First-principles data

At the r2SCAN+D3(BJ) level, HfTe2Se [P21/m] shows a mean nearest-neighbour (NN) separation for selenium of 2.701 Å and a mean nearest-neighbour (NN) separation for tellurium of 2.844 Å.